## PdPtZn2 (space group P4/mmm)
r²SCAN results
remark: the crystal is unstable
decomposition energy for Zn(s) release: 0.99 eV per Zn atom